alpha-ZnP2 (space group P43212), (101) surface, ending in ZnP over P | DFT-r2SCAN | outer atoms move out from slab middle (Zn) -0.63 Å | outer atoms move out from slab middle (P) 0.01 Å
Y5Pt2In4 (space group Pbam) | DFT-r2SCAN | formation energy -0.95 eV/atom
FeRu4Al5 (space group P4/mmm) | r²SCAN + SOC | orbital moments (spins along c, Fe) 0.034 μB
GdCoOsSi2 (space group I-4m2) | DFT-r2SCAN | electrons per atom (filled shells, Gd 5d) 2.2 | band centre from the Fermi level (filled shells, Gd 5d) -2.97 eV | electrons per atom (filled shells, Gd 4f) 7.1 | band centre from the Fermi level (filled shells, Gd 4f) -4.95 eV | electrons per atom (filled shells, Co 3d) 8.0 | band centre from the Fermi level (filled shells, Co 3d) -1.70 eV
TlV5S8 (space group Cm) | DFT-r2SCAN | elastic constant (C44) 44.6 GPa | elastic constant (C55) 35.1 GPa | elastic constant (C66) 43.5 GPa | elastic constant (C15) 1.3 GPa | elastic constant (C25) 7.0 GPa | elastic constant (C35) 13.0 GPa
C14 MgIr2, (0001) slab, Ir termination above Mg | DFT-r2SCAN | work function 3.80 eV
Nd3Dy3Pb2C2 (space group R-3m) | r²SCAN, with independent particles | film's extinction coefficient k at 365 nm 2.61 | film's refractive index n at 365 nm 3.03
C32H32CuN2O10 (space group P-1) | r²SCAN+rVV10 | electron density of states mass 2.7 m_e | effective density of conduction states at 300 K 1.1e+20 per cm³ | distance to the next conduction band of its spin 0.21 eV | distance to the conduction bottom of the other spin 0.03 eV | hole density of states mass 9.3 m_e | effective density of valence states at 300 K 7.1e+20 per cm³